Simulation summary

r2SCAN predicts that Ba2 Lu1 O5 (P2, no. 3) has a theoretical bandgap of 0.11 eV. r2SCAN predicts that Fe4 Sb4 Ti5 (R3m, no. 160) has a ΔE_f of -0.30 eV per atom. r2SCAN predicts that N3 W1 Y1 (P2₁/m, no. 11) has a K/μ of 2.22, a longitudinal acoustic velocity of 4.96 km s⁻¹, a transverse wave speed c_T of 2.63 km s⁻¹, a Debye sound velocity v_D of 2.94 km s⁻¹, a Debye temperature θ_D of 350 K and a minimum lattice thermal conductivity of 0.91 W/m-K. r2SCAN + SOC predicts that LaMnNi4 (P-6m2) has a spin-only saturation magnetization μ₀M_s of 0.65 T. r2SCAN+rVV10 gives a-Si₂₀.₈Zr₈Mg₇.₆O₆₀.₄N₃.₂ (remark: a learned potential made the glass) a mean Born effective charge (BEC) on magnesium atoms of 2.12 e, a mean Born effective charge (BEC) on nitrogen atoms of -2.24 e, a mean Born effective charge (BEC) on oxygen atoms of -1.89 e, a mean Born effective charge (BEC) on silicon atoms of 3.31 e and a mean Born effective charge (BEC) on zirconium atoms of 4.57 e. r2SCAN+rVV10 shifted to the HSE06 gap predicts that double perovskite Cs₂CuSbBr₆ has a long-wavelength index of refraction of 2.46, a clamped-ion dielectric permittivity ε(∞) of 6.04, a refractive index at 589 nm of 3.04, an E_onset (direct absorption, α = 1/μm) of 2.40 eV, a theoretical offset of the absorption onset above the band gap of 1.26 eV and an E_onset (direct absorption, α = 10/μm) of 2.40 eV. r2SCAN predicts that Al4 Pd3 Si1 Sr2 (P4̄m2, no. 115) has a ΔE_f of -0.65 eV per atom. r2SCAN+rVV10 predicts that Br1 I2 In1 Sr1 (Cmcm, no. 63) has a NN Sr–Br separation of 3.02 Å, a NN In–Br separation of 3.24 Å and a NN Sr–I separation of 3.26 Å. r2SCAN+rVV10 gives amorphous Sb58Se42 (remark: a learned potential made the glass; its conductivities tend to be high) a minimum thermal conductivity κ_min at 300 K from the Cahill model of 0.28 W/m-K, a high-temperature limit of the Cahill-Pohl minimum thermal conductivity of 0.29 W/m-K, a longitudinal acoustic (LA) sound velocity v_LA of 2.41 km s⁻¹ and a transverse sound speed c_T of 1.33 km s⁻¹. r2SCAN+rVV10 gives C14H10CoN6O4 (Cc) a C11 of 28.4 GPa, a C12 of 19.1 GPa, a C13 of 17.3 GPa, a C22 of 24.7 GPa, a C23 of 15.6 GPa and a C33 of 27.5 GPa. r2SCAN+U gives delafossite CuFeO2 (R-3m) (at 300 K) a median speed of the phonons responsible for heat conduction along the easiest heat-flow direction of 3.7 km s⁻¹ and a median τ_ph (heat carriers, highest-κ direction) of 17 ps. the Bethe-Salpeter equation (on r2SCAN's bands) gives K2 O8 Rb1 Tb1 V2 (P3̄m1, no. 164) a Bethe-Salpeter binding energy E_b of the first singlet exciton of 2.316 eV, a singlet–triplet exchange splitting of the lowest exciton of 364.9 meV, an energy of the first non-dark singlet exciton relative to the lowest singlet of 147 meV and an energy of the first bright exciton relative to the lowest singlet exciton of 147 meV. r2SCAN predicts that Ge3 Lu1 Sc2 V3 (Immm, no. 71) has a maximum local magnetic moment of 1.99 Bohr magnetons, a μ_0M_s of 0.00 T and a modulus of the electron spin polarization P(E_F) of 0.00 %. PBEsol+D3(BJ) predicts that Hg1 Na2 Te2 (I4/mmm, no. 139) has a minimum optical phonon frequency ω_min at the Γ point (imaginary modes negative) of -32.35 cm-1. PBEsol+DMFT predicts that Fe1 Ga2 Zr2 (P4/mbm, no. 127) has a largest long-lived d-shell local moment in the paramagnetic state of 1.487 Bohr magnetons, a highest instantaneous on-site magnetic moment of the d electrons of 2.243 Bohr magnetons and a mass enhancement m*/m of 2.611. HSE06+D3(BJ) gives Br3 Sb1 (P1̄, no. 2) a minimum optical phonon frequency ω_min at the Γ point (imaginary modes negative) of 44.22 cm-1.